First-principles data

With the study of doping limits (r²SCAN+rVV10, against HSE06's band edges), we obtain for KYTe$_{2}$ (space group R$\bar{3}$m) a p-type doping limit above the valence-band top of -0.31 eV and a n-type doping limit below the conduction-band bottom of -0.765 eV.
Calculations on SrHgS$_{2}$ (space group Pnma) with the study of doping limits (r²SCAN, against HSE06's band edges) yield a p-type doping limit above the valence-band top of 0.35 eV, a n-type doping limit below the conduction-band bottom of 0.77 eV and a lower doping limit of 0.35 eV.
With the study of doping limits (r²SCAN, against HSE06's band edges), we obtain for LaVO4 (space group P21/c) a p-type doping limit above the valence-band top of 1.79 eV, a n-type doping limit below the conduction-band bottom of 0.28 eV and a lower doping limit of 0.28 eV.